formula  space group  functional  hyperbolic bandwidth [eV]  mean imaginary dielectric constant ε₂ due to interband transitions at wavelengths of 800 to 2500 nm
trigonal Li₃Cu₄Ga₂  P3̄m1  DFT-r2SCAN  0.00  30
tetragonal YMg₂Pd₃  P4/mmm  DFT-r2SCAN  0.00  26
Ni8GaGe2  C2/m  DFT-r2SCAN  0.00  40
hexagonal BaIr₃Ga₂  P6/mmm  DFT-r2SCAN  0.00  38
orthorhombic Mg₃Zn₂Ga  Cmmm  DFT-r2SCAN  0.00  50
orthorhombic LaCuGe₂  Cmcm  DFT-r2SCAN  0.00  35
monoclinic Ba₃Au₄Ge₂  C2/m  DFT-r2SCAN  0.24  34
rhombohedral Ti₃TaC₂N₂  R3̄m  DFT-r2SCAN  0.00  11
tetragonal Ni₂AuZn₄  I4/mmm  DFT-r2SCAN  0.00  33
hexagonal SrIr₃Ge₂  P6/mmm  DFT-r2SCAN  0.00  27
LaNiZn  C2/m  DFT-r2SCAN  0.00  40
tetragonal Mg₃AgIn₂  P4/mmm  DFT-r2SCAN  0.00  49
tetragonal MgAl  P4/mmm  DFT-r2SCAN  0.00  18
hexagonal YRh₂Ga₃  P6/mmm  DFT-r2SCAN  0.00  38
tetragonal Sr₈Mg  I4/mmm  DFT-r2SCAN  0.00  25
orthorhombic La₃In₅  Cmcm  DFT-r2SCAN  0.00  34